{"formula": "CsCuAmS3", "sg": "Cmcm, No. 63", "xc": "HSE06", "theoretical bandgap Eg for a single spin orientation [eV]": 3.89}
{"formula": "V6MoW3", "sg": "Amm2", "case": "on the lattice of Nb6MoW3", "xc": "r2SCAN+D3(BJ)", "DOS near EF (about ±0.2 eV) [states/eV per atom]": 1.296}
{"formula": "HfRuB4", "sg": "Cmmm", "xc": "r2SCAN", "reflectance (λ = 450 nm) [%]": 47, "reflectance (λ = 550 nm) [%]": 48, "reflectance (λ = 633 nm) [%]": 50, "reflectance (λ = 650 nm) [%]": 50}
{"formula": "RhTeS2", "sg": "R-3m, No. 166", "xc": "r2SCAN", "density of states at the Fermi level with spin-orbit coupling [per eV per atom]": 0.29}
{"formula": "VMnFe", "sg": "P4/nmm, No. 129", "xc": "PBEsol", "DOS near EF (about ±0.2 eV) [states/eV per atom]": 1.020, "spin polarization ratio near the Fermi energy [%]": 26.80, "largest on-site spin moment [Bohr magnetons]": 1.917, "MAE (positive for easy axis) [meV per atom]": 0.007, "magnetocrystalline anisotropy energy per unit volume (positive values favor an easy axis) [MJ/m³]": 0.099, "local orbital moment on the most magnetic species [Bohr magnetons]": 0.037}
{"formula": "amorphous La46Hf40Sc14 oxide", "xc": "r2SCAN+rVV10", "remark": "a learned potential made the glass", "mass per unit volume [g cm⁻³]": 7.197, "elastic modulus [GPa]": 105.564, "mean number of nearest neighbours around a cation": 6.518, "average bond length [Å]": 2.298, "formation energy E_f [eV atom⁻¹]": -3.761}
{"formula": "FeCo6Ni5", "sg": "Immm, No. 71", "xc": "r2SCAN", "E_f [eV atom⁻¹]": -0.01}
{"formula": "BaCa2O3", "sg": "P-3m1, No. 164", "xc": "HSE06", "theoretical Eg (direct) [eV]": 4.08, "theoretical Eg^SOC [eV]": 3.85}
{"formula": "Pd7Zn3", "sg": "C2/m", "xc": "r2SCAN", "mean atomic volume [A^3/atom]": 14.4}
{"formula": "CrIrGa", "sg": "P3m1", "xc": "HSE06", "E_f [eV atom⁻¹]": -0.32}
{"formula": "CdGaSbSe", "sg": "R3m", "case": "(01-18) surface, ending in Se over CdGaSb, from the bulk band edges", "xc": "HSE06", "E_vac − E_CBM [eV]": 4.30}
{"formula": "tetragonal double perovskite strontium zinc tungstate", "xc": "HSE06+BSE", "binding energy of the lowest Q = 0 exciton [eV]": 1.254, "E_opt (first bright exciton) [eV]": 3.820, "strong-absorption onset (α = 10 μm⁻¹) [eV]": 3.708, "optical reflectivity at a wavelength of 589 nm [%]": 13.46, "index of refraction at 589 nm": 2.159}
{"formula": "SrSnIrO6", "sg": "P-31c, No. 163", "xc": "r2SCAN", "Sr c-axis RMS displacement at 298 K [Å]": 0.078, "root mean square atomic displacement (Sr, ⊥ c, 298 K) [Å]": 0.096, "Sn c-axis RMS displacement at 298 K [Å]": 0.091, "root mean square atomic displacement (Sn, ⊥ c, 298 K) [Å]": 0.068, "Ir c-axis RMS displacement at 298 K [Å]": 0.082, "root mean square atomic displacement (Ir, ⊥ c, 298 K) [Å]": 0.063}
{"formula": "CaMgPd2", "sg": "Fm-3m, No. 225", "xc": "r2SCAN", "mean atomic volume [A^3/atom]": 18.6}
{"formula": "Cd3SeS2", "sg": "I4/mmm", "xc": "r2SCAN with spin-orbit coupling", "E_inv (r2SCAN, negative for inverted bands) [eV]": 1.43}
{"formula": "ScCoGa4", "sg": "Cmcm", "xc": "r2SCAN", "3d orbital population per Sc atom (occupied states)": 1.9, "occupied Sc 3d band center relative to the Fermi level [eV]": -2.14, "3d orbital population per Co atom (occupied states)": 8.0, "occupied Co 3d band center relative to the Fermi level [eV]": -1.61, "4s orbital population per Ga atom (occupied states)": 1.1, "occupied Ga 4s band center relative to the Fermi level [eV]": -6.61}